DFT results

germanium-III, (100) in-plane biaxial strain of -1.5% by LDA -> absorption edge at α = 10 μm⁻¹ 0.990 eV, reflectance R at λ = 589 nm 65.33 %, n at 589 nm 6.120, imaginary refractive index (589 nm) 4.462, n at 193 nm 0.768, imaginary refractive index (193 nm) 2.570; vs expt.: unstrained Ge (amorphous): refractive index 4 (long-wavelength limit)
orthorhombic barium metasilicate, (001) in-plane biaxial strain of -2.4% by HSE06 -> absorption edge at α = 10 μm⁻¹ 7.614 eV, reflectance R at λ = 589 nm 6.393 %, n at 589 nm 1.677, imaginary refractive index (589 nm) 0.000, n at 193 nm 1.885, imaginary refractive index (193 nm) 0.000; vs expt.: unstrained BaSiO3 (P212121): refractive index 1.67
TlTaF$_6$ (space group R$\bar{3}$m) by r2SCAN -> absorption edge at α = 10 μm⁻¹ 6.086 eV, reflectance R at λ = 589 nm 6.094 %, n at 589 nm 1.656, imaginary refractive index (589 nm) 0.000, n at 193 nm 2.038, imaginary refractive index (193 nm) 0.369
Mg2Cd2S3Se (space group R3m), on the lattice of Mg2Zn2S3Se by DSH -> absorption edge at α = 10 μm⁻¹ 5.227 eV, reflectance R at λ = 589 nm 13.13 %, n at 589 nm 2.137, imaginary refractive index (589 nm) 0.000, n at 193 nm 2.894, imaginary refractive index (193 nm) 0.685
AgInTe$_2$ (silver indium telluride) (space group P2$_1$) by B1WC -> absorption edge at α = 10 μm⁻¹ 1.799 eV, reflectance R at λ = 589 nm 29.82 %, n at 589 nm 3.295, imaginary refractive index (589 nm) 0.577, n at 193 nm 1.684, imaginary refractive index (193 nm) 2.152; vs expt.: AgInTe2 (chalcopyrite, I-42d): refractive index 3.4
CdAlF$_5$ (space group Immm) by r2SCAN -> absorption edge at α = 10 μm⁻¹ 6.979 eV, reflectance R at λ = 589 nm 2.910 %, n at 589 nm 1.411, imaginary refractive index (589 nm) 0.000, n at 193 nm 1.591, imaginary refractive index (193 nm) 0.074
YAgZrS$_4$ (space group Imma) by MS0 -> absorption edge at α = 10 μm⁻¹ 2.465 eV, reflectance R at λ = 589 nm 26.80 %, n at 589 nm 3.128, imaginary refractive index (589 nm) 0.234, n at 193 nm 2.298, imaginary refractive index (193 nm) 1.390
CsInBiH (space group P3m1), (0001) in-plane biaxial strain of -1% by r2SCAN -> absorption edge at α = 10 μm⁻¹ 1.728 eV, reflectance R at λ = 589 nm 29.64 %, n at 589 nm 3.264, imaginary refractive index (589 nm) 0.612, n at 193 nm 0.796, imaginary refractive index (193 nm) 1.668
BaZn$_2$As$_2$ (space group P$\bar{3}$m1) by optB88-vdW -> absorption edge at α = 10 μm⁻¹ 1.382 eV, reflectance R at λ = 589 nm 42.22 %, n at 589 nm 3.849, imaginary refractive index (589 nm) 1.770, n at 193 nm 0.984, imaginary refractive index (193 nm) 2.119
CdSnO$_3$ (cadmium metastannate) (space group R$\bar{3}$c), (0001) in-plane biaxial strain of -1% by PBEsol -> absorption edge at α = 10 μm⁻¹ 2.907 eV, reflectance R at λ = 589 nm 17.47 %, n at 589 nm 2.406, imaginary refractive index (589 nm) 0.245, n at 193 nm 2.062, imaginary refractive index (193 nm) 0.922
ordered ZnS$_{0.625}$Se$_{0.25}$Te$_{0.125}$ (space group P3m1), (0001) in-plane biaxial strain of +1.5% by r2SCAN -> absorption edge at α = 10 μm⁻¹ 3.445 eV, reflectance R at λ = 589 nm 20.98 %, n at 589 nm 2.689, imaginary refractive index (589 nm) 0.044, n at 193 nm 2.257, imaginary refractive index (193 nm) 2.182
cubic inverse perovskite Ca$_3$GeO, at p = 2 GPa by HSE06 -> absorption edge at α = 10 μm⁻¹ 1.444 eV, reflectance R at λ = 589 nm 32.07 %, n at 589 nm 3.242, imaginary refractive index (589 nm) 1.047, n at 193 nm 0.939, imaginary refractive index (193 nm) 1.552
K2SrPbSn2O7 (space group P3) by PBEsol -> absorption edge at α = 10 μm⁻¹ 3.001 eV, reflectance R at λ = 589 nm 12.67 %, n at 589 nm 2.106, imaginary refractive index (589 nm) 0.000, n at 193 nm 1.635, imaginary refractive index (193 nm) 0.753